According to Boltzmann equation in PET-MAD, on a structure that the potential relaxed and DFT didn't, TaCs3Te4 (#62) (temperature: 300) has an average phonon broadening relative to mode frequency at room temperature from the BTE with a machine-learning force field of 11.26 %. At the Boltzmann equation in PET-OMat, on a structure that the potential relaxed and DFT didn't level, AlFeBP3O12 (#173) (temperature: 300) shows an average phonon broadening relative to mode frequency at room temperature from the BTE with a machine-learning force field of 1.80 %, an off-diagonal fraction κ_OD/κ_L at room temperature (phonon Boltzmann transport, MLFF) of 11.66 %, a four-phonon scattering fraction for heat-carrying phonons at room temperature (BTE, MLIP) of 14.4 % and a phonon mean free path at which the normalized cumulative κ_L reaches 0.5 (BTE with an MLFF, T = 300 K) of 36.8 nm.